Simulation summary

ThAlSi (P-6m2); r²SCAN; density: 7.29 g/cm³; cohesive energy: 5.32 eV/atom; states at Fermi level: 0.952 per eV per atom
RbLiMoO4 (I-4); r²SCAN; density: 3.23 g/cm³; energy above competing phases: -11 meV/atom; cohesive energy: 5.07 eV/atom
KLaMg$_{2}$Pb$_{2}$ (No. 129); r²SCAN; density: 5.62 g/cm³; energy above competing phases: -46 meV/atom; cohesive energy: 2.80 eV/atom; states at Fermi level: 0.38 per eV per atom
Sr$_{2}$HgS$_{3}$ (No. 63); r²SCAN; density: 4.72 g/cm³; energy above competing phases: 31 meV/atom; cohesive energy: 3.86 eV/atom
LaSmAl (No. 62); r²SCAN; density: 5.91 g/cm³; energy above competing phases: 18 meV/atom; states at Fermi level: 0.97 per eV per atom
LiZrNSe (No. 59); r²SCAN+rVV10; density: 4.65 g/cm³; energy above competing phases: 31 meV/atom
Ta$_{6}$PtAl (No. 200); GGA-PBEsol; density: 15.97 g/cm³; mean distance to the nearest neighbour: 2.639 Å; lattice constant a: 5.142 Å; mean distance from the Ta site to its 14 nearest neighbours: 2.988 Å
Y2SbO2 (I4/mmm); r²SCAN; density: 5.61 g/cm³; cohesive energy: 6.27 eV/atom; states at Fermi level: 0.13 per eV per atom